{"compound": "platinum boride (Pt4B)", "space_group": "R-3m", "system": "neutral V_{Pt} center, Pt-rich chemical potential, lattice site 6c, frac. coords. [0, 0, 0.09]", "method": "r2SCAN meta-GGA", "formation energy of the unrelaxed defect [eV]": 0.94, "change in total magnetization [Bohr magnetons]": 0.0}
{"compound": "Y2Ni3Si5", "space_group": "Ibam", "system": "neutral Si vacancy, site 8g at 0 0.24 0.25, Si-rich", "method": "r2SCAN meta-GGA", "formation energy of the unrelaxed defect [eV]": 1.81, "change in total magnetization [Bohr magnetons]": 0.0}
{"compound": "Al11O15N", "space_group": "P1", "system": "neutral V_{Al} center, lattice site 1a (0.76 0.75 0.74), μ_Al at the Al-rich limit", "method": "r2SCAN meta-GGA", "formation energy of the unrelaxed defect [eV]": 12.09, "change in total magnetization [Bohr magnetons]": 1}
{"compound": "C10H14Cl4CoN4", "space_group": "C2/c", "system": "neutral V_{Cl} center, 8f position, fractional coordinates 0.1, 0.05, 0.63, chlorine-rich environment", "method": "r2SCAN+rVV10", "formation energy of the unrelaxed defect [eV]": 3.83, "change in total magnetization [Bohr magnetons]": -1}
{"compound": "YMgGa intermetallic", "space_group": "P-62m", "system": "neutral V_{Ga} center, lattice site 1a (0 0 0), μ_Ga at the Ga-rich limit", "method": "r2SCAN meta-GGA", "formation energy of the unrelaxed defect [eV]": 2.56}
{"compound": "D022 titanium trialuminide", "system": "neutral V_{Ti} center, Ti-rich", "method": "r2SCAN meta-GGA", "formation energy of the unrelaxed defect [eV]": 2.90, "change in total magnetization [Bohr magnetons]": 0.0}
{"compound": "LaRh3 intermetallic", "space_group": "R-3m", "system": "neutral V_{La} center, La-rich chemical potential, lattice site 6c, frac. coords. [0, 0, 0.14]", "method": "r2SCAN meta-GGA", "formation energy of the unrelaxed defect [eV]": 4.84, "change in total magnetization [Bohr magnetons]": 0.0}
{"compound": "β-zirconium monosilicide", "system": "neutral V_{Zr} center, Zr-rich", "method": "r2SCAN meta-GGA", "formation energy of the unrelaxed defect [eV]": 4.05, "change in total magnetization [Bohr magnetons]": 0.0}
{"compound": "Sc2GeN", "space_group": "R-3m", "system": "neutral V_{Sc} center, Sc-rich", "method": "r2SCAN meta-GGA", "formation energy of the unrelaxed defect [eV]": 4.37, "change in total magnetization [Bohr magnetons]": 0.0}
{"compound": "L21 AlMnRh2", "system": "neutral V_{Al} center, Al-rich", "method": "r2SCAN meta-GGA", "formation energy of the unrelaxed defect [eV]": 4.52, "change in total magnetization [Bohr magnetons]": 0.0}
{"compound": "Y3Au7Ga4 intermetallic", "space_group": "C2/m", "system": "neutral V_{Ga} center, 4i site at (0.12, 0, 0.84), Ga-rich conditions", "method": "r2SCAN meta-GGA", "formation energy of the unrelaxed defect [eV]": 1.37}
{"compound": "BaZnOS (barium zinc oxysulfide)", "space_group": "Cmcm", "system": "neutral V_{S} center, S-rich", "method": "r2SCAN meta-GGA", "formation energy of the unrelaxed defect [eV]": 4.23, "change in total magnetization [Bohr magnetons]": 0.0}